compound	space group	case	method	thermoelectric power (TEP) at 600 K with doping of 1e+18 per cubic centimetre [uV/K]	thermoelectric power (TEP) at 600 K with doping of 1e+19 per cubic centimetre [uV/K]	thermoelectric power (TEP) at 600 K with doping of 1e+20 per cubic centimetre [uV/K]	thermoelectric power (TEP) at 600 K with doping of 1e+21 per cubic centimetre [uV/K]
B20 RhSi	P213	electrons	HSE06 with spin–orbit coupling	15	15	9	-36